Calculated properties

Compound	Space group	Case	Method	Result	experimental value
half-Heusler ScPtSb	-	-	DFT (PBEsol)	wavenumber of the lowest-lying optical phonon at the Brillouin zone centre (negative if imaginary) 158.0 cm-1; mean coefficient of linear thermal expansion at T = 300 K 8.604 ppm/°C; Gruneisen gamma at 300 K 1.739; Cp(300 K) 71.70 J/(mol K); standard entropy at 298.15 K 103.23 J/(mol K)	-
RbTe4	P2_1/c	-	a learned potential, harmonic, on a structure that the potential relaxed and DFT didn't	MLIP zero-point energy E_ZPE 15.4 meV per atom; MLIP vibrational entropy S_vib at 298 K 258.0 J/(mol K)	-
MgPd6SnB	F-43m	-	a learned potential, quasi-harmonic to first order, at constant pressure, on a structure that the potential relaxed and DFT didn't	constant-pressure heat capacity at 300 K from a machine-learning potential 209.7 J/(mol K)	-
hexagonal HfB2	-	-	PET-MAD, by thermodynamic integration	melting temperature Tm calculated with a foundation potential 3624 K; uMLIP-predicted latent heat of melting 231.0 kJ/mol; relative volume change upon melting from a universal machine-learning interatomic potential 18.4 %	melting point 3380 °C (congruent)
LaZnSn	P6_3/mmc	-	a learned potential, harmonic, at constant volume, on a structure that the potential relaxed and DFT didn't	lattice specific heat Cv at 298 K (harmonic phonons, ML potential) 72.6 J/(mol K)	-
TiP-type ZrAs	-	-	PBEsol, quasi-harmonic to first order, at constant pressure	isobaric heat capacity Cp at 300 K (PBEsol) 47.6 J/(mol K)	-
Mg3BiSb	P3m1	temperature: 600	self-consistent phonons (a learned potential corrected by r²SCAN, on DFT's structure as the potential relaxed it when warm)	SCPH lattice vibrational free energy at 600 K (r2SCAN-corrected machine-learned force field) -189.4 meV per atom; S_vib (600 K, SCPH, r2SCAN-corrected MLIP) 279.0 J/(mol K); onset temperature of phonon stability (SCPH, ML potential corrected to r²SCAN) 0.0 K	-
layered α-LiAlO2	-	-	DFT (PBEsol)	standard entropy at 298.15 K 46.20 J/(mol K)	LiAlO2 (phase not stated): standard entropy 53.3 J/(mol K) (298 K)
zircon-type ScPO4	I41/amd	-	PET-OMAD-S (machine-learned potential)	standard entropy at 298.15 K 84.78 J/(mol K)	-
rocksalt RbCl	Fm-3m	-	DFT (PBEsol)	mean coefficient of linear thermal expansion at T = 300 K 37.23 ppm/°C; Gruneisen gamma at 300 K 1.605; Cp(300 K) 51.64 J/(mol K); standard entropy at 298.15 K 95.08 J/(mol K)	linear thermal expansion coefficient 36 10⁻⁶/K (293 K), Grüneisen parameter 1.39 (NaCl structure, from thermal data), heat capacity 12.3 cal/(mol K) (298 K), standard entropy 96 J/(mol K) (cubic, 298 K)
PbSb2O6-type SrSb2O6	P-31m	-	PET-OMAD-S (machine-learned potential)	wavenumber of the lowest-lying optical phonon at the Brillouin zone centre (negative if imaginary) 119.2 cm-1; mean coefficient of linear thermal expansion at T = 300 K 5.463 ppm/°C; Gruneisen gamma at 300 K 0.615; Cp(300 K) 171.63 J/(mol K); standard entropy at 298.15 K 183.96 J/(mol K)	-
Co2Ni2BeB4	Immm	-	PBEsol, quasi-harmonic to first order, at constant pressure, with the electrons' part, if any	isobaric heat capacity Cp at 300 K (PBEsol) 164.7 J/(mol K)	-
LiCu2Ge	Fm-3m	-	r²SCAN, quasi-harmonic to first order, at constant pressure, with the electrons' part, if any	r2SCAN isobaric heat capacity at 300 K 96.0 J/(mol K)	-
zincblende ZnS	-	-	DFT (PBEsol)	mean coefficient of linear thermal expansion at T = 300 K 6.718 ppm/°C; Gruneisen gamma at 300 K 0.825; Cp(300 K) 45.18 J/(mol K); standard entropy at 298.15 K 58.56 J/(mol K)	linear thermal expansion coefficient 6.36 10⁻⁶/K (zincblende, 300 K), Grüneisen parameter -0.14 (zincblende, low-temperature limit, from thermal expansion), heat capacity 11 cal/(mol K) (sphalerite, 298 K), standard entropy 57.7 J/(mol K) (298 K, more stable of two crystalline forms)
Ga2PAs	P-4m2	-	PET-OMAD-S (machine-learned potential)	wavenumber of the lowest-lying optical phonon at the Brillouin zone centre (negative if imaginary) 64.16 cm-1; mean coefficient of linear thermal expansion at T = 300 K 5.866 ppm/°C; Gruneisen gamma at 300 K 0.707; Cp(300 K) 91.04 J/(mol K); standard entropy at 298.15 K 121.52 J/(mol K)	GaP0.5As0.5 (alloy, F-43m): linear thermal expansion coefficient 5.91 10⁻⁶/K (lattice constant measurements)
antifluorite Li2S	-	at a pressure of 20 GPa	PET-OMAD-S (machine-learned potential)	wavenumber of the lowest-lying optical phonon at the Brillouin zone centre (negative if imaginary) 531.8 cm-1; mean coefficient of linear thermal expansion at T = 300 K 4.056 ppm/°C; Gruneisen gamma at 300 K 0.578; Cp(300 K) 52.44 J/(mol K); standard entropy at 298.15 K 40.68 J/(mol K)	Li2S (Fm-3m) at ambient pressure: standard entropy 61 J/(mol K) (298 K)
GdIrBeH2	P6_3/mmc	element: H	a learned potential, harmonic, at constant volume, on a structure that the potential relaxed and DFT didn't	lattice specific heat Cv at 298 K (harmonic phonons, ML potential) 75.0 J/(mol K)	-
Na2LiB3O6	C2/c	element: Li	a learned potential, harmonic, on a structure that the potential relaxed and DFT didn't	edge ratio ν_high/ν_low of the lowest-lying vibrational band gap predicted by an ML potential (1 for a gapless spectrum) 1.15; MLIP zero-point energy E_ZPE 101.7 meV per atom; MLIP vibrational entropy S_vib at 298 K 199 J/(mol K); Li-projected average phonon frequency ⟨ω⟩ (ML potential) 297 cm-1; MLIP-predicted per-axis RMS thermal displacement of Li atoms at 298 K 0.157 angstrom	-
NaCl-type SnAs	-	-	DFT (PBEsol)	mean coefficient of linear thermal expansion at T = 300 K 15.59 ppm/°C; Gruneisen gamma at 300 K 2.003; Cp(300 K) 50.50 J/(mol K); standard entropy at 298.15 K 84.84 J/(mol K)	-
hexagonal ZrP	P6_3/mmc	-	PBEsol, quasi-harmonic to first order, at constant pressure	isobaric heat capacity Cp at 300 K (PBEsol) 44.8 J/(mol K)	-
RbLiO	P4/nmm	-	DFT (PBEsol)	wavenumber of the lowest-lying optical phonon at the Brillouin zone centre (negative if imaginary) 62.53 cm-1; Cp(300 K) 63.30 J/(mol K); standard entropy at 298.15 K 78.90 J/(mol K)	-
ZnGa2GeN4	I-4	-	PBEsol, quasi-harmonic to first order, at constant pressure, with the electrons' part, if any	isobaric heat capacity Cp at 300 K (PBEsol) 143.2 J/(mol K)	-
WSeS	R3m	-	r²SCAN+D4, harmonic	upper-to-lower edge frequency ratio of the lowest phonon band gap (r2SCAN, 1 if no gap) 1.27; zero-point energy (ZPE) calculated with r2SCAN 43.8 meV per atom; r²SCAN-calculated S_vib at 298 K 79.2 J/(mol K); harmonic phonon specific heat Cph at 298 K using the r2SCAN functional 66.3 J/(mol K)	-
rock-salt CaSe	Fm-3m	-	PET-OMAD-S (machine-learned potential)	mean coefficient of linear thermal expansion at T = 300 K 15.13 ppm/°C; Gruneisen gamma at 300 K 1.404; Cp(300 K) 48.56 J/(mol K); standard entropy at 298.15 K 70.66 J/(mol K)	heat capacity 48.1 J/(mol K) (B1, 298.15 K), standard entropy 69.9 J/(mol K) (B1, 298 K)